| formula | symmetry | theory | remark | top optical phonon [cm-1] |
|---|---|---|---|---|
| Sr2SnF8 | C2/m, #12 | r²SCAN | has imaginary modes; without LO-TO splitting | 614 |